Simulation summary

Nb₂S₉ (P1̄), P substitutional on S, 2i site, fractional coordinates 0.01, 0.58, 0.79, growth regime where this defect forms most readily by r2SCAN+rVV10 with HSE06 band edges => formation energy with the Fermi level at midgap 0.98 eV
GaAl3As4 (P-43m), As vacancy, in the growth that favours it most by r2SCAN with HSE06 band edges (remark: further charges may be stable) => formation energy with the Fermi level at midgap 3.39 eV